Computed values

Formula, Symmetry, Method, Remark, Result
CsLaCdTe3, Cmcm, DFT (PBE), -, unit cell volume (24 atoms) 1006 Å³; volume per atom 41.90 Å³
Ba4Mg4As3PO2, Amm2, DFT (PBEsol), -, unit cell volume (Z = 2) 640.2 Å³
Ti63Bi, Fmm2, r2SCAN meta-GGA, -, unit cell volume 4457 Å³; number of formula units Z 4
ZnTe, Pmmn, bond-order (force field), -, unit cell volume (12 atoms) 369.0 Å³; volume per atom 30.75 Å³
BaNi3P8, Cmcm, r2SCAN meta-GGA, -, unit cell volume (48 atoms) 859.2 Å³
Ra3Ba, Pm-3m, DFT (PBEsol), -, unit cell volume (Z = 1) 252.6 Å³; volume per atom 63.15 Å³
wurtzite-stannite silver zinc tin sulfide, -, DFT-LDA, -, unit cell volume (Z = 2) 345.7 Å³
C9H15NO2, P1, r2SCAN+rVV10, -, unit cell volume 441.2 Å³; number of formula units Z 2
BaAgAu2In, I-4m2, r2SCAN meta-GGA, -, unit cell volume (10 atoms) 252.0 Å³
BePdF6, R-3, SevenNet-0 (machine-learned potential), -, "unit cell volume (hexagonal axes, 24 atoms) 265.0 Å³; volume per atom 11.04 Å³"
Ge3Si3C2, Cm, r2SCAN meta-GGA, -, unit cell volume 247.8 Å³; number of formula units Z 2
AgBaO3, Pm-3m, r2SCAN meta-GGA, -, unit cell volume (5 atoms) 70.15 Å³; volume per atom 14.03 Å³
GaAlSb2, P3m1, DFT-LDA, -, unit cell volume (12 atoms) 336.9 Å³; volume per atom 28.07 Å³
TaMoB, Cmcm, DFT (PBEsol), -, unit cell volume (Z = 4) 150.8 Å³
HfTeO4, Cmmm, DFT (PBE), doubtful, unit cell volume (Z = 2) 164.2 Å³; volume per atom 13.69 Å³
CdZnSeO, I212121, DFT (PBEsol), -, unit cell volume 303.0 Å³; number of formula units Z 4; volume per atom 18.94 Å³
Ba2SrTeO6, R-3, HSE06 hybrid DFT, -, unit cell volume (hexagonal axes) 474.9 Å³; number of atoms in the cell 30
λ-tantalum pentoxide, -, r2SCAN+rVV10, -, unit cell volume (Z = 2) 171.1 Å³
VTiSiC3, P3m1, HSE06 hybrid DFT, -, unit cell volume (6 atoms) 68.62 Å³
Bi2SSe2, Cm, BEEF-vdW, -, unit cell volume 310.3 Å³; number of formula units Z 2
Ga3Nb3Si2O13, P-62m, r2SCAN meta-GGA, -, unit cell volume 551.5 Å³; number of formula units Z 2
ZrHf2S2Se4, P3m1, DFT-LDA, -, unit cell volume 203.0 Å³; number of atoms in the cell 9
MgBi2F8, C2/m, DFT (PBEsol), -, unit cell volume 313.3 Å³; number of atoms in the cell 22
LuSF, R-3m, DFT (PBE), -, "unit cell volume (hexagonal axes, Z = 6) 337.3 Å³"
In2GaAlO6, Cm, MACE-MPA-0 (machine-learned potential), -, unit cell volume (20 atoms) 232.4 Å³
Na2Bi, P6/mmm, r2SCAN meta-GGA, -, unit cell volume 81.90 Å³; number of formula units Z 1
Cd4TeSe3, Pmm2, r2SCAN meta-GGA, -, unit cell volume (8 atoms) 242.3 Å³
Cu2SnWO6, R-3, PET-OMat-S (machine-learned potential), -, "unit cell volume (hexagonal axes, 30 atoms) 343.2 Å³"
Cr3Ru5B2, P4/mbm, DFT (PBE), -, unit cell volume (Z = 2) 242.8 Å³
AlB3N4, Imm2, PET-MAD-S 1.6+D3(BJ) (machine-learned potential), -, unit cell volume (16 atoms) 173.1 Å³
BAl3P4, Cc, PET-OMat-S (machine-learned potential), -, unit cell volume 586.3 Å³; number of formula units Z 4
Re2C, P63/mmc, DFT (PBEsol), -, unit cell volume (Z = 2) 68.34 Å³; volume per atom 11.39 Å³